compound	space group	method	remark	result
monoclinic TiGeO4	C2/m	r²SCAN+D3(BJ)	-	volume of the unit cell (24 atoms) 259.3 Å³
tetragonal Al (aluminum)	I41/amd	DFT (LDA)	-	volume of the unit cell 73.87 Å³; number of atoms in the cell 4
C4H16B5NO11	P1	SevenNet-0+D3(BJ) (machine-learned potential)	-	volume of the unit cell 687.1 Å³; number of atoms in the cell 74
Ir4AgCu	Amm2	DFT-PBEsol	-	volume of the unit cell 168.9 Å³; number of formula units Z 2
monoclinic Cd4S3Se	Cm	Stillinger-Weber (force field)	-	volume of the unit cell 408.4 Å³; number of atoms in the cell 16; volume per atom 25.53 Å³
monoclinic OsNaO2F2	P21/c	DFT (r2SCAN)	-	volume of the unit cell (Z = 4) 300.2 Å³; volume per atom 12.51 Å³
α-sodium aluminate	R-3m	AM05	-	volume of the unit cell (hexagonal axes) 115.6 Å³; number of atoms in the cell 12; volume per atom 9.633 Å³
orthorhombic Al4CuAg	Cmme	EAM (force field)	doubtful: it relaxed to a cell whose proportions differ from the given one's by over 8%	volume of the unit cell 413.9 Å³; number of atoms in the cell 24
cubic Mg4SrBa3	Im-3m	hybrid DFT (HSE06)	-	volume of the unit cell 656.6 Å³; number of formula units Z 2
tetragonal RbCl2F	P4/mmm	DFT-PBEsol	-	volume of the unit cell (4 atoms) 106.3 Å³
tetragonal GaInNi4Ti2	P4/mmm	DFT-PBEsol	-	volume of the unit cell 105.9 Å³; number of formula units Z 1
Sc2Ni2Ga	Immm	PET-OMat-S (machine-learned potential)	-	volume of the unit cell (10 atoms) 160.3 Å³
graphane (CH)	P-3m1	r²SCAN+rVV10	-	volume of the unit cell 25.48 Å³; number of atoms in the cell 4
Al2Cu	C2/c	OFR2	-	volume of the unit cell 169.5 Å³; number of atoms in the cell 12; volume per atom 14.13 Å³
In3GaPAs3	R3m	MS1	-	volume of the unit cell (hexagonal axes) 640.2 Å³; number of formula units Z 3
CuAu-ordered AlGaAs2	P-4m2	GFN1-xTB (tight binding)	-	volume of the unit cell (4 atoms) 91.24 Å³
Sc4AsP2Se	P4/mmm	DFT (r2SCAN)	-	volume of the unit cell (Z = 1) 156.2 Å³; volume per atom 19.53 Å³
monoclinic Cu9PtAg2Ni3	Cm	DFT (r2SCAN)	doubtful	volume of the unit cell 374.0 Å³; number of formula units Z 2; volume per atom 12.47 Å³
monoclinic Mg2SrSb2	C2/m	PET-OMAD-S (machine-learned potential)	-	volume of the unit cell (Z = 2) 295.2 Å³
Ge5S4Se	I4/mmm	rSCAN	-	volume of the unit cell 407.0 Å³; number of formula units Z 2; volume per atom 20.35 Å³
Hg2Zn6S7Se	P3m1	SevenNet-0 (machine-learned potential)	-	volume of the unit cell 355.6 Å³; number of atoms in the cell 16
monoclinic Cu5Ag2Ni	Cm	DFT-PBEsol	-	volume of the unit cell (Z = 2) 202.8 Å³
rhombohedral Ga3AlZn2O8	R-3m	DFT-PBEsol	-	volume of the unit cell (hexagonal axes, 42 atoms) 425.6 Å³; volume per atom 10.13 Å³
monoclinic CrCa2SbO6	P21/m	r²SCAN+U	-	volume of the unit cell 230.4 Å³; number of atoms in the cell 20